r²SCAN gives α-PbO2-type ZnF2 an averaged Zn self-IFC of 173 N/m and an averaged F self-IFC of 111 N/m.

HSE06 gives the (110) surface of Cu2SiO3 (No. 36) (14.0 Å thick) a theoretical lowest direct band-gap energy E_dir of 2.628 eV.

r²SCAN predicts that MnSn2 (No. 140) has a mass density of 7.68 g/cm^3, an E_compound − E_competing phases of 49 meV per atom, a cohesive energy (E_coh) of 3.23 eV/atom and a DOS at the Fermi level of 0.36 per eV per atom.

r²SCAN predicts that Li2ZnSiSe4 (No. 82) has an average net Bader charge per Li atom of 0.88 e, an average net Bader charge per Zn atom of 0.83 e, an average net Bader charge per Si atom of 2.27 e and an average net Bader charge per Se atom of -1.22 e.